| Crystal | Symmetry | Theory | Result | lab value |
|---|---|---|---|---|
| Rb2PtI6 | Fm-3m | PBE | density 4.86 g/cc; decomposition energy (negative if stable) -33 meV per atom; cohesion energy 2.45 eV/atom | - |
| Tl2Se | P31m, no. 157 | r2SCAN+rVV10 | density 8.76 g/cc; decomposition energy (negative if stable) -56 meV per atom; cohesion energy 2.89 eV/atom | Tl2Se (phase not stated): density = 9.05 g/cm³ (298 K), cohesive energy = 2.37 eV per atom (heats of formation) |
| Ge4AsTe5 | C2/m, no. 12 | r2SCAN+rVV10 | density 6.09 g/cc; cohesion energy 3.19 eV/atom; N(E_F) 0.11 per eV per atom | - |
| Ba2Rh5B4 | Fddd, no. 70 | r²SCAN | density 8.37 g/cc; decomposition energy (negative if stable) 17 meV per atom; cohesion energy 5.60 eV/atom; N(E_F) 0.43 per eV per atom | - |
| Al3O3N | Ima2, no. 46 | r²SCAN | density 3.72 g/cc; decomposition energy (negative if stable) 70 meV per atom; cohesion energy 6.20 eV/atom | Al3O3N (cubic, Fd-3m): density = 3.78 g/cm³ (calculated from lattice parameter) |
| Na7CdBC57 | P1, no. 1 | r²SCAN | density 2.17 g/cc; decomposition energy (negative if stable) 38 meV per atom; cohesion energy 6.78 eV/atom; N(E_F) 0.22 per eV per atom | - |
| LiCaHg2 | Fm-3m, no. 225 | r²SCAN | density 8.07 g/cc; decomposition energy (negative if stable) 41 meV per atom; cohesion energy 1.60 eV/atom; N(E_F) 0.56 per eV per atom | - |
| MnAs2O6 | P-31m | r2SCAN+rVV10 | density 5.38 g/cc; cohesion energy 4.56 eV/atom | - |
| 1T-HfTe2 | P-3m1 | r2SCAN+rVV10 | density 7.78 g/cc; decomposition energy (negative if stable) -125 meV per atom; cohesion energy 4.88 eV/atom; N(E_F) 0.12 per eV per atom | - |
| NaAl2F7 | I4/mmm | r²SCAN | density 3.54 g/cc; cohesion energy 4.98 eV/atom | - |
| KCl9 | Cmmm | r²SCAN | density 1.60 g/cc; cohesion energy 1.71 eV/atom | - |
| IrSn2 | I4/mcm | r²SCAN | density 11.98 g/cc; decomposition energy (negative if stable) 115 meV per atom; cohesion energy 4.73 eV/atom; N(E_F) 0.31 per eV per atom | - |
| MgTi2Se4 | Fd-3m | r²SCAN | density 4.47 g/cc; decomposition energy (negative if stable) 52 meV per atom; cohesion energy 4.37 eV/atom; N(E_F) 0.50 per eV per atom | - |
| Sn2(BF4)Cl3 | P31m, no. 157 | r2SCAN+rVV10 | density 3.84 g/cc; decomposition energy (negative if stable) 18 meV per atom; cohesion energy 4.20 eV/atom | - |
| NaInS2 | R-3m | r²SCAN | density 4.01 g/cc; decomposition energy (negative if stable) -72 meV per atom; cohesion energy 3.45 eV/atom | - |
| LiAs3Se5 | P-1, no. 2 | r²SCAN | density 4.58 g/cc; decomposition energy (negative if stable) 48 meV per atom; cohesion energy 2.85 eV/atom | - |
| Pb2OF2 | P4_2/nmc, no. 137 | r2SCAN+rVV10 | density 8.35 g/cc; cohesion energy 4.23 eV/atom | density = 8.16 g/cm³ (single crystal, measured density) |
| BiRhTe | Pca2_1, no. 29 | PBE | density 10.12 g/cc; decomposition energy (negative if stable) 5 meV per atom; cohesion energy 3.91 eV/atom; N(E_F) 0.069 per eV per atom | BiRhTe (pyrite type): density = 10.61 g/cm³ (298 K, X-ray density) |
| SrBiI | P4/nmm, no. 129 | r2SCAN+rVV10 | density 6.65 g/cc; decomposition energy (negative if stable) -30 meV per atom; cohesion energy 3.33 eV/atom; N(E_F) 0.23 per eV per atom | - |
| CoBe4N | C2/m, no. 12 | r²SCAN | density 3.86 g/cc; decomposition energy (negative if stable) 249 meV per atom; cohesion energy 4.51 eV/atom; N(E_F) 0.08 per eV per atom | - |
| Mg3Ni2F12 | R3 | r2SCAN+U | density 3.75 g/cc; decomposition energy (negative if stable) 36 meV per atom | - |
| CuCdSCl | P2/m | r2SCAN+rVV10 | density 4.83 g/cc; cohesion energy 3.19 eV/atom | - |
| NaSnCl3 | R3c, no. 161 | r2SCAN+rVV10 | density 2.91 g/cc; decomposition energy (negative if stable) 31 meV per atom; cohesion energy 3.27 eV/atom | - |
| NbV3O6 | R3, no. 146 | r2SCAN+U | density 5.29 g/cc | - |